Simulation summary

compound	method	conduction band offset Ec(HfSe2) − Ec(Mo0.5W0.5Te2) [eV]
vertical HfSe2/Mo0.5W0.5Te2 heterostructure of monolayers	r2SCAN+rVV10 with HSE06 band edges	-1.030